Compound; Space group; Theory; Remark; Result
BaSrLa2I10; C2; PET-OMat-S (machine-learned potential); -; unit-cell volume (28 atoms) 1142 Å³
Sc3BN; R-3m; r2SCAN; -; unit-cell volume (hexagonal axes, 30 atoms) 455.7 Å³
LiMgPdCd; F-43m; r2SCAN; -; "unit-cell volume 269.3 Å³; number of formula units Z 4"
K2BaSb2O7; I4/mmm; r2SCAN; -; "unit-cell volume 352.3 Å³; number of formula units Z 2; volume per atom 14.68 Å³"
rhombohedral lanthanum orthoferrite; -; PBEsol; -; "unit-cell volume (hexagonal axes) 354.0 Å³; number of atoms in the cell 30; volume per atom 11.80 Å³"
CsLi3Cl4; I-4m2; r2SCAN; -; "unit-cell volume (16 atoms) 385.3 Å³; volume per atom 24.08 Å³"
Ba2Y2O5; C2/m; r2SCAN; -; "unit-cell volume 312.7 Å³; number of atoms in the cell 18; volume per atom 17.37 Å³"
BeAu2; I4/mmm; LAK; doubtful: it relaxed to a cell whose proportions differ from the given one's by over 8%; "unit-cell volume (Z = 2) 92.40 Å³; volume per atom 15.40 Å³"
CoPt; P2/m; PBEsol; -; "unit-cell volume 77.68 Å³; number of formula units Z 3"
Sc5CoSb3; P63/mcm; MACE-MPA-0 (machine-learned potential); -; "unit-cell volume 383.3 Å³; number of atoms in the cell 18"
CoPtNi2; Pmmm; PBE; -; "unit-cell volume 48.99 Å³; number of formula units Z 1; volume per atom 12.25 Å³"
Ba2Ag2O; P-3m1; r2SCAN; -; "unit-cell volume 138.8 Å³; number of atoms in the cell 5"